1. Fm-3m NaCl(100)/R-3m KDyS<sub>2</sub>(10-14): r²SCAN+rVV10 with HSE06 band edges (remark: 4f levels left out) VBO (NaCl relative to KDyS<sub>2</sub>) -2.61 eV, CBO (NaCl relative to KDyS<sub>2</sub>) 0.915 eV
2. Fm-3m RbI(100)/P6<sub>3</sub>/mmc MoS<sub>2</sub>(0001): r²SCAN+rVV10 with HSE06 band edges VBO (RbI relative to MoS<sub>2</sub>) -0.299 eV, CBO (RbI relative to MoS<sub>2</sub>) 2.86 eV
3. I4mm Pb2ZrTiO6(110) [perovskite (100)] on Pnma CsPbBr3(010): r²SCAN+rVV10 with HSE06 band edges VBO (Pb<sub>2</sub>ZrTiO<sub>6</sub> relative to CsPbBr<sub>3</sub>) -1.58 eV, CBO (Pb<sub>2</sub>ZrTiO<sub>6</sub> relative to CsPbBr<sub>3</sub>) 0.216 eV
4. Ia-3 Sc<sub>2</sub>O<sub>3</sub>(100)/Fm-3m MgO(100): r²SCAN+rVV10 with HSE06 band edges VBO (Sc<sub>2</sub>O<sub>3</sub> relative to MgO) 0.0170 eV, CBO (Sc<sub>2</sub>O<sub>3</sub> relative to MgO) -0.990 eV